formula & symmetry & theory & remark & result \\
\hline
Au$_4$YMg & F$\bar{4}$3m & PET-OMat-S (machine-learned potential) & - & unit cell volume 487.6 Å³; number of atoms in the cell 24; volume per atom 20.32 Å³ \\
Mg3Y3Zn2Al & P-62m & PBEsol & - & conventional cell volume (Z = 1) 202.0 Å³ \\
Li2VO3 & C2/m & r2SCAN & - & cell volume V 203.8 Å³; number of formula units Z 4; volume per atom 8.490 Å³ \\
Pt$_3$Rh$_4$Ni & I4/mmm & r2SCAN & - & cell volume (16 atoms) 224.8 Å³ \\
Sn$_2$In$_2$O$_7$ & Fd$\bar{3}$m & HSE06 & - & unit cell volume (Z = 8) 1065 Å³ \\
Ga$_2$AgNaO$_4$ & I$\bar{4}$ & r2SCANh & - & volume of the unit cell 210.7 Å³; number of atoms in the cell 16 \\
SiSn & Imm2 & r2SCAN & - & cell volume 228.7 Å³; number of formula units Z 4; volume per atom 28.59 Å³ \\
V$_3$PN & Cmcm & r2SCAN & - & unit cell volume (20 atoms) 219.6 Å³ \\
orthorhombic PtSi & - & PBEsol & - & unit-cell volume 119.1 Å³; number of atoms in the cell 8 \\
NbTiCrN$_3$ & P3m1 & PBEsol & doubtful & volume of the conventional unit cell (12 atoms) 112.5 Å³ \\
CuPdO2 & Pmmm & r2SCAN+U & - & unit cell volume 46.80 Å³; number of formula units Z 1 \\
Cu$_3$PdSr$_4$ & Pmm2 & r2SCAN & - & unit cell volume 224.5 Å³; number of formula units Z 1 \\